Simulation summary

According to DFT-r2SCAN, In2Te (space group P-3m1, trigonal) has a ħω_ph at 50% of cumulative ρ(77 K) of 8.0 meV.
According to DFT-r2SCAN, MnFe5Ni2 (space group P42/mmc) has a magnetic moment of 2.42 μB per atom.
According to AM05, Cu3Au2 (space group I4/mmm, tetragonal) has a DOS near EF (about ±0.2 eV) of 0.298 states/eV per atom.
At the DFT-r2SCAN level, Ga4Ir5Sr2 (space group Fmmm, orthorhombic) shows a bare intraband plasma frequency ħω_p of 3.34 eV, a minimum unscreened plasma energy over polarizations of 2.10 eV, a lowest plasmon excitation energy of 12.75 eV, a plasmonic quality factor −ε1/ε2 at 633 nm of 0.47, a solar absorptance at zero transmittance of 41 % and a luminous transmittance T_lum for a 10 nm thin film of 38 %.
At the DFT-r2SCAN level, α-Sn4Ir shows an elastic constant C11 of 147 GPa, an elastic constant C12 of 61.6 GPa, an elastic constant C13 of 54.8 GPa, an elastic constant C33 of 178 GPa, an elastic constant C44 of 54.6 GPa and an elastic constant C14 of 11.0 GPa.
According to DFT-r2SCAN, Zn2Se3O8 (space group C2/c, monoclinic) has a VB1–VB2 splitting of 0.00 eV.
According to HSE06 + spin-orbit coupling, holes in Na2Al(OH)4Cl (space group P4/nmm) has a peak τ-scaled power factor σS²/τ at room temperature of 10 ×10¹⁰ W/(m K² s), a peak τ-scaled power factor σS²/τ at 600 K of 15 ×10¹⁰ W/(m K² s) and a peak τ-scaled power factor σS²/τ at 900 K of 16 ×10¹⁰ W/(m K² s).
At the vdW-DF2 level, In2Au3CuIr2Sc8 (space group Pm, monoclinic) (remark: doubtful: it includes the strain energy of another functional's geometry) shows an alloy formation enthalpy from the R-3m parent compounds Sc4IrCu2In and Sc4IrAu2In of 2.398 meV atom⁻¹.
At the r2SCAN+rVV10 level, Fm-3m MgO(100) on F-43m ScPtSb(110), fit 3 shows an ideal work of separation (W_sep) of 0.683 J/m², a smallest cross-interface atomic separation of 2.13 angstrom and an interface dipole (ID) of -1.52 eV.
At the r2SCAN+D3(BJ) level, HfSnSSe3 (space group P3m1) (at 2 GPa) shows a mean atomic volume of 23.5 Å3/atom.
At the DFT-r2SCAN level, LaRh2SnSb (space group P4/nmm) shows an EFG tensor eigenvalue Vzz for La of 4.08 ×10²¹ V/m², an EFG asymmetry parameter η at the La site of 0.00, a magnitude of e²qQ/h at the La site of 20.3 MHz, a position of the highest-frequency peak in the lanthanum NQR spectrum of 4.35 MHz, an EFG tensor eigenvalue Vzz for Sn of -10.1 ×10²¹ V/m² and an EFG asymmetry parameter η at the Sn site of 0.00.
At the OFR2 level, Pd2Ni (space group I4/mmm) (+3% uniaxial strain along [001], other dimensions held) shows a magnetic moment of 0.50 μB per atom.
At the MACE-MPA-0 (machine-learned potential) level, TiPd2Zn3 (space group P4mm) shows a mean atomic volume of 15.0 Å3/atom.
According to r2SCAN with HSE06 band edges, a Zn-on-Ga substitution (Zn_Ga) in Ga4MgO7 (space group C2/c, monoclinic) (Wyckoff position 8f (0.12, 0.44, 0.71)) has an emission FWHM at room temperature for electron capture in charge state 0 of 0.64 eV.
At the r2SCAN+rVV10 level, AuRh3Ba8 (space group R-3m, rhombohedral) shows a nearest-neighbour Ba–Rh distance of 3.03 angstrom and a nearest-neighbour Ba–Au distance of 3.22 angstrom.
At the HSE06 + spin-orbit coupling level, electrons in wolframite-type GaTaO4 (space group P2/c) shows a Seebeck coefficient (1e+18 cm⁻³ doping, 300 K) of -549 uV/K, a Seebeck coefficient (1e+19 cm⁻³ doping, 300 K) of -352 uV/K, a Seebeck coefficient (1e+20 cm⁻³ doping, 300 K) of -170 uV/K and a Seebeck coefficient (1e+21 cm⁻³ doping, 300 K) of -78 uV/K.